DFT results

Compound  Space group  System  experiment  Method  Result
InAlP2  I-42d, tetragonal  missing aluminum atom  -  r²SCAN with HSE06 band edges  emission bandwidth at room temperature for hole capture by a center of charge -3 0.22 eV
Sr2Zn4Ge3Bi  P-4m2  -  -  r²SCAN  L* 77; a* value 0.00; CIELAB yellow-blue coordinate b* -4; C* value in CIELAB color space 4
Zn4B6O12Se  I-43m, cubic  neutral missing selenium atom, Se-rich limit  -  r²SCAN  E_f 4.3 eV
Nb5VRu4  C2/m  -  -  r²SCAN  highest spin moment in any atom-centred sphere 1.29 μ_B
LiSrBO3  P21/c  (10-1) surface, ending in LiO over O, from the bulk band edges  -  r²SCAN  E_vac − E_CBM 0.0 eV
LaAg12  I4/mmm, tetragonal  -  -  r²SCAN  zz component of the La electric-field-gradient tensor in its principal axis system -0.65 ×10²¹ V/m²; quadrupole asymmetry parameter for lanthanum 0.00; absolute value of eQV_zz/h at the lanthanum nucleus 3.24 MHz; frequency of the uppermost La NQR line 0.695 MHz
K2PdS2  Immm, orthorhombic  -  -  r²SCAN  valence-band separation Ev1 − Ev2 0.40 eV
Y11Nb3O24  P1  -  -  r²SCAN  C44 64.2 GPa; C55 72.5 GPa; C66 77.6 GPa; C14 -4.9 GPa; C15 2.0 GPa; C16 5.8 GPa
C4H8N2NiO6  P21/c  -  -  r²SCAN+U+rVV10 shifted to the HSE06 gap  long-wavelength limit of the optical refractive index n∞ 1.57; clamped-ion dielectric permittivity ε(∞) 2.46; index of refraction at 589 nm 1.58; static electronic birefringence 0.102; birefringence (λ = 589 nm) 0.107; Abbe number 47
Fe2Pt3Cu  P4/mmm, tetragonal  -  -  r²SCAN  density of states N(E) averaged over approximately EF ± 0.4 eV 0.595 states/eV per atom; spin polarization around the Fermi energy -43.00 %; maximum site-projected spin moment 3.217 μ_B
Nb3SnH(211)  Ama2, orthorhombic  -  -  r²SCAN  surface energy 2.0 J m-2
Sc6Ge  Pbcm, orthorhombic  -  -  r²SCAN  theoretical density 3.40 g/cm3; formation energy with respect to competing phases 104 meV per atom; crystal binding energy relative to isolated atoms 4.25 eV atom⁻¹; DOS at the Fermi level 0.35 per eV per atom
Ge  P21  (111) surface  Ge (Fd-3m): surface energy 1.1 J/m² ((111) face, fracture energy, fracture experiments)  r²SCAN  surface energy 0.9 J m-2
Y12Ni5In  Immm  -  -  r²SCAN  spectral reflectance R(λ) at 450 nm 51 %; spectral reflectance R(λ) at 550 nm 53 %; spectral reflectance R(λ) at 633 nm 53 %; spectral reflectance R(λ) at 650 nm 55 %
δ-Al3Ni2  -  +1.5% [1-100]/[0001] shear strain  -  rSCAN  density of states N(E) averaged over approximately EF ± 0.2 eV 0.241 states/eV per atom
HfPd6Sb  P4/mmm, tetragonal  121Sb Mössbauer parameters  -  r²SCAN  Sb isomer shift relative to InSb 1.03 mm/s; Sb quadrupole coupling constant -1.37 mm/s; zz component of the Sb electric-field-gradient tensor in its principal axis system 3.12 ×10²¹ V/m²; quadrupole asymmetry parameter for antimony 0.00
cesium tin(IV) iodide (Cs2SnI6)  Fm-3m, cubic  -  -  AM05  theoretical smallest direct gap 0.34 eV
Sc3Cu2Zn4  C2/m, monoclinic  -  -  r²SCAN  C11 149 GPa; C12 60.4 GPa; C13 66.6 GPa; C22 192 GPa; C23 58.1 GPa; C33 137 GPa
BaPuO4(OH)·H2O  P-1  -  -  r²SCAN  E_f -2.1 eV atom⁻¹
NaReO4  I41/a  at 300 K  -  r²SCAN  median MFP of heat-carrying phonons 3.7 nm; median speed of heat-carrying phonons 1.5 km/s
CaCoBN  P4/nmm, tetragonal  -  -  r²SCAN  mean net atomic charge of Ca from Bader analysis 1.47 e; mean net atomic charge of Co from Bader analysis 0.03 e; mean net atomic charge of B from Bader analysis 0.59 e; mean net atomic charge of N from Bader analysis -2.09 e
Cs4GaI5  I4  -  -  r²SCAN+rVV10  average Bader volume per Cs atom 41.9 Å3; average Bader volume per Ga atom 30.9 Å3; average Bader volume per I atom 60.4 Å3
RbSrNpBr6  P-31c, trigonal  -  -  r²SCAN+U  zz component of the Rb electric-field-gradient tensor in its principal axis system 0.182 ×10²¹ V/m²; quadrupole asymmetry parameter for rubidium 0.00; absolute value of eQV_zz/h at the rubidium nucleus 0.587 MHz; frequency of the uppermost Rb NQR line 0.293 MHz; zz component of the Sr electric-field-gradient tensor in its principal axis system 1.50 ×10²¹ V/m²; quadrupole asymmetry parameter for strontium 0.00
Sr3Y(BO3)3  R-3  -  -  HSE  theoretical bandgap energy 6.4 eV